{"formula": "MnPa6Cl15", "sg": "Fmm2", "xc": "r2SCAN+U+rVV10", "field gradient Vzz (Mn) [×10²¹ V/m²]": 21.1, "field gradient's asymmetry (Mn)": 0.00, "quadrupole coupling size (Mn) [MHz]": 168, "highest NQR line (Mn) [MHz]": 50.5}
{"formula": "VPO4·2H2O", "sg": "P21/c", "xc": "r2SCAN+U", "effective density of valence states at 300 K [per cm³]": 2.7e+20, "distance to the next valence band of its spin [eV]": 0.00, "distance to the valence top of the other spin [eV]": 1.92}